Computed values

rhombohedral InSnO2 (R-3m, rhombohedral)
functional: r2SCAN
bulk modulus: 121 GPa

trigonal AgTaNbS4 (P3m1, trigonal)
functional: r2SCAN+rVV10
bulk modulus: 67 GPa